Calculated properties

compound	space group	functional	result
Ti2Pt2GeSn	R3m	rSCAN	volume of the unit cell (hexagonal axes, 18 atoms) 335.5 Å³; volume per atom 18.64 Å³
Ba3Ti2O7	Fmm2	MACE-MPA-0 (machine-learned potential)	unit cell volume 716.0 Å³; number of formula units Z 4
BaAu2O4	I41/a	PBEsol	volume of the conventional unit cell (28 atoms) 430.2 Å³
Ga3AsSb2	I-4m2	PET-OMAD-S (machine-learned potential)	conventional cell volume (Z = 2) 318.0 Å³
MgIr3	Cmmm	r2SCAN	unit-cell volume 115.3 Å³; number of atoms in the cell 8
NiBiSe	Pmn21	PBEsol	volume of the unit cell (Z = 2) 120.7 Å³; volume per atom 20.12 Å³
Mg4S2SeTe	P3m1	LDA	unit cell volume (8 atoms) 205.6 Å³
Cr2Ru2Ge	R-3m	PBEsol	volume of the conventional unit cell (hexagonal axes) 760.2 Å³; number of formula units Z 12